First-principles data

Compound  Symmetry  Functional  Bulk layer spacing d [Å]  Closest interlayer contact distance [Å]
silver palladium sulfide (AgPdS4)  C2/m  r²SCAN+rVV10  6.52  3.40